Computed values

- As2 Cl9 Cs3 (P-3m1): r²SCAN+rVV10 energy of formation -1.61 eV per atom
- Hg3 O6 U1 (R-3): r²SCAN+rVV10 energy of formation -1.39 eV per atom
- B2 Ga1 In1 N4 (I-4): PET-OMAD-S (machine-learned potential) energy of formation -0.55 eV per atom
- chalcopyrite CuAlS2: r²SCAN+D3(BJ) (remark: doubtful: it includes the strain energy of another functional's geometry) energy of formation -1.02 eV per atom
- Ba2 Be2 O6 Sn1 (R-3m): r²SCAN energy of formation -2.70 eV per atom
- Cs4 Pb4 Sn5 (Cm): GGA-PBE energy of formation -0.23 eV per atom
- In1 S1 Tl1 (P31m): vdW-DF3-opt2 energy of formation -0.36 eV per atom
- wurtzite BN: r²SCAN (remark: doubtful: it includes the strain energy of another functional's geometry) energy of formation -1.34 eV per atom [experimental value: formation enthalpy -262 kJ/mol (w-BN (wurtzitic), 298 K, derived from measured w-BN to h-BN transformation enthalpy, differential scanning calorimetry)]
- N1 O1 Te2 Th2 (Immm): r²SCAN+rVV10 energy of formation -2.31 eV per atom
- O7 P2 Si1 (P2_1/c): r²SCAN energy of formation -2.44 eV per atom
- P2 S6 Zn2 (C2/m): HSE energy of formation -0.51 eV per atom
- In2 S1 Se2 (R3m): rev-vdW-DF2 energy of formation -0.51 eV per atom
- O3 Se1 Sr4 (Pm-3m): GGA-PBE energy of formation -2.25 eV per atom
- AgFeIn4O8 (F-43m): r²SCAN+U energy of formation -1.55 eV per atom
- RhAu3Cd4 (P4/mmm): DFT-LDA energy of formation -0.16 eV per atom
- Cd1 Cl2 O2 Pb2 (C2/m): r²SCAN+rVV10 energy of formation -1.43 eV per atom
- RbTlTe3 (C2/c): r²SCAN+rVV10 energy of formation -0.54 eV per atom
- ZrRuNiSi2 (I-4m2): r²SCAN energy of formation -0.83 eV per atom
- Cd1 K1 Sb1 (P6_3/mmc): r²SCAN energy of formation -0.52 eV per atom
- Cs1 F3 Pd1 (P6_3/mmc): GGA-PBE energy of formation -1.77 eV per atom
- B1 Ce1 Co4 (P6/mmm), non-spin-polarized: r²SCAN energy of formation -0.10 eV per atom
- N1 Na1 Sn1 (P6_3mc): DFT-LDA energy of formation -0.29 eV per atom
- Cs2HfS3 (Cmcm): r²SCAN+rVV10 energy of formation -1.78 eV per atom
- K2Ti4O9 (C2/m): r²SCAN energy of formation -3.12 eV per atom
- Ga1 N2 Y1 (P-4m2): rSCAN energy of formation -0.96 eV per atom
- Fe3 Si1 (Pm-3m): GGA-PBE energy of formation -0.26 eV per atom [experimental value: Fe3 Si1 (Fm-3m): formation enthalpy -93.8 kJ/mol (298 K)]
- Sc3SBr7 (P3m1): r²SCAN+rVV10 energy of formation -1.97 eV per atom
- Mg1 S1 Se2 Zn2 (I-4m2): optB88-vdW energy of formation -1.05 eV per atom
- Ta2N3 (R-3c): r²SCAN energy of formation -1.19 eV per atom
- K1 N3 Ni3 Sr2 (Pmmm): r²SCAN energy of formation -0.45 eV per atom
- B2 Fe2 V1 (Pmma): r²SCAN energy of formation -0.48 eV per atom
- B3 N4 Sc1 (P-43m): GGA-PBEsol energy of formation -0.79 eV per atom